Computed values

RbK2HgF6 (P2_1/c, monoclinic) / DFT-r2SCAN / electron density-of-states effective mass: 24 m_0 / conduction-band effective DOS at room temperature: 3e+21 cm⁻³ / CB1–CB2 separation within the CBM spin channel: 0.00 eV / m*_DOS,h: 19 m_0 / effective DOS Nv (T = 300 K): 2.1e+21 cm⁻³ / separation of the two highest valence bands in the VBM spin channel: 0.00 eV
CrMo3Ru2 (R-3m, rhombohedral), (11-20)-plane biaxial strain: +2.4%, cell clamped out of plane / DFT-PBEsol / lowest zone-center optical phonon frequency (negative if imaginary): 71.90 cm⁻¹
Zr2SnC MAX phase, (10-11) facet, terminated by Zr over C / DFT-r2SCAN / electron work function: 3.3 eV
Ta14WSn (Cmmm) / DFT-r2SCAN / electronic density of states at the Fermi level N(EF): 1.06 per eV per atom
ordered PtGe0.5Si0.5 (Pmma, orthorhombic) / DFT-r2SCAN / volume per atom: 15 Å³/atom
tetragonal AlInAs2(001) [zincblende (100)]/tetragonal MgGeP2(001) heterojunction / r2SCAN+rVV10 with dielectric-dependent hybrid r2SCAN band edges (remark: not checked against measurements) / valence-band offset (AlInAs2 minus MgGeP2): 0.52 eV / conduction-band offset (AlInAs2 minus MgGeP2): -0.16 eV
half-Heusler TmAuSn, (110) facet, d_slab = 4.7 Å / DFT-PBEsol / E_surf: 1.0 J m-2
LiMnAlO4 (Imma, orthorhombic) / r2SCAN+U shifted to the HSE06 gap / E_onset (direct absorption, α = 1/μm): 4.21 eV / calculated blueshift of the absorption onset from the bandgap: 0.27 eV / E_onset (direct absorption, α = 10/μm): 4.43 eV / direct optical absorption coefficient α at λ = 589 nm: 0.00 per μm / ideal solar cell efficiency for a 0.5 μm thick absorber with direct absorption only: 0.0 %
Mo3S2Se3Te (Cm, monoclinic) / PET-OMAD-S+D3(BJ) (machine-learned potential) (remark: without LO-TO splitting) / highest optical phonon frequency at Γ: 416 cm⁻¹
Ni2AuSn4 (R-3m, rhombohedral) / DFT-r2SCAN / Ni-projected mean phonon frequency: 171 cm⁻¹ / Au-projected mean phonon frequency: 82 cm⁻¹ / Sn-projected mean phonon frequency: 120 cm⁻¹
CdZrNi2 (P4/mmm, tetragonal) / SevenNet-l3i5 (machine-learned potential) / volume per atom: 16 Å³/atom
BaN (C2/m, monoclinic) / r2SCAN+rVV10 / L* (CIELAB colour): 55 / CIELAB a*: 8 / CIE 1976 b* coordinate: 7 / CIE 1976 a,b chroma: 11
LaZn2Sn2 (Cmcm) / DFT-r2SCAN / ρλ along the worst axis: 62.5 ×10⁻¹⁶ Ω m²
Ca6PtAu5 (Cmmm, orthorhombic) / DFT-r2SCAN / 5d-projected electron count per Pt site in the occupied bands: 9.5 / centre of gravity of the occupied Pt 5d states with respect to the Fermi energy: -2.79 eV / 5d-projected electron count per Au site in the occupied bands: 9.9 / centre of gravity of the occupied Au 5d states with respect to the Fermi energy: -4.80 eV
Ba2CaAlSn2 (Ibam, orthorhombic) / DFT-r2SCAN / PDOS(EF) of barium 5d orbitals per eV per atom of Ba: 0.80 / PDOS(EF) of calcium 3d orbitals per eV per atom of Ca: 0.36 / PDOS(EF) of aluminum 3p orbitals per eV per atom of Al: 0.22 / PDOS(EF) of tin 5s orbitals per eV per atom of Sn: 0.013 / PDOS(EF) of tin 5p orbitals per eV per atom of Sn: 0.16
YSc2Hf (R3m, rhombohedral) / DFT-r2SCAN / ΔHf: 0.1 eV atom⁻¹